{"formula": "I6InRb2Sm", "sg": "R3", "xc": "r2SCAN+rVV10", "remark": "4f levels left out", "calculated least direct gap [eV]": 2.61}
{"formula": "ordered Mg0.8Hg0.2S", "sg": "R3m", "case": "S self-interstitial, defect formation energy minimized over growth conditions", "xc": "r2SCAN with HSE06 band edges", "formation energy with Fermi level in mid gap [eV]": 1.34}